Calculated properties

## LaSbO4 (space group I41/a)
r2SCAN results
cell volume: 344.1 Å³
number of formula units Z: 4

## Pb4STe3 (space group R3m)
PBEsol results
cell volume (hexagonal axes): 974.6 Å³
number of formula units Z: 3

## strontium disilicide (SrSi₂) (space group P3̄m1)
r2SCAN results
cell volume: 70.55 Å³
number of formula units Z: 1

## AuCo₂Zr₂ (space group P4/mbm)
PBEsol results
cell volume: 156.2 Å³
number of atoms in the cell: 10

## Y6NiPdAg4 (space group C2/m)
PBEsol results
cell volume (Z = 2): 524.6 Å³

## Ta₂HfSc₃P₆ (space group C2/m)
HSEsol results
cell volume: 406.5 Å³
number of formula units Z: 2

## SbAs₃Se₆ (space group P2₁)
r²SCAN+rVV10 results
cell volume (20 atoms): 542.4 Å³
volume per atom: 27.12 Å³

## NiPt₂Mg (space group C2/m)
PBEsol results
cell volume: 110.9 Å³
number of formula units Z: 2

## NaCs₂AsBrCl₅ (space group I4mm)
r2SCAN results
cell volume (20 atoms): 601.5 Å³

## NbPdGeSi (space group Pmn21)
r²SCAN+D3(BJ)-ATM results
cell volume: 130.2 Å³
number of formula units Z: 2

## AgCr₃N (space group P4̄m2)
r2SCAN results
cell volume (5 atoms): 65.88 Å³
volume per atom: 13.18 Å³

## Co₄(HPO₂Cl)(H₂PO₂)₃Cl₄·4H₂O (space group P1)
r²SCAN+U+rVV10 results
cell volume (Z = 1): 500.0 Å³
volume per atom: 12.50 Å³

## Sn₃Ni₃Si (space group Cm)
PBEsol results
cell volume (Z = 2): 226.3 Å³

## Al₅AgS₈ (space group C2/m)
r2SCAN results
cell volume (28 atoms): 498.1 Å³

## CdLuPO (space group R3̄m)
r²SCAN+D3(BJ)-ATM results
cell volume (hexagonal axes): 419.4 Å³
number of atoms in the cell: 24

## Zr8Co3Ni (space group P422)
HSE06 results
cell volume (12 atoms): 219.3 Å³